Calculated properties

Formula & Symmetry & Method & net moment of the non-4f electrons [μB per formula unit] \\
\hline
SmMnB4 & Pbam & r²SCAN & 0.00 \\
Pr2Co2SiC & Immm & r²SCAN & 0.00 \\